First-principles data

[r²SCAN] Zr3Pt [Pm-3n]: unit-cell volume (8 atoms) = 161.2 Å³
[optB88-vdW] TaWN2 [P3m1]: unit-cell volume (Z = 2) = 100.6 Å³
[r2SCAN+SOC] CsInSe2 [C2/c]: unit-cell volume = 615.4 Å³, number of atoms in the cell = 16, volume per atom = 38.46 Å³
[r²SCAN] IrNiSi2 [P4mm]: unit-cell volume (4 atoms) = 50.70 Å³